Calculated properties

r²SCAN+rVV10 run on monoclinic CsGeBrCl2 [Cm] finished: volume = 32.1 Å³/atom
r2SCAN run on tetragonal GeAs finished: volume = 20.4 Å³/atom
PBE run on tetragonal CrCoRb2O4 [I-4] finished: volume = 16.6 Å³/atom
r2SCAN run on hexagonal FeTi2N [P63/mmc] finished: volume = 12.1 Å³/atom
PBEsol run on tetragonal TiZrCa2O6 [P4mm] finished: volume = 13.0 Å³/atom
optB88-vdW run on B2 MoW finished: volume = 15.9 Å³/atom
r2SCAN run on Mo4ReC5 [P-6m2] finished: volume = 10.2 Å³/atom
r2SCAN run on tetragonal Co5N [I4/m] finished: volume = 10.1 Å³/atom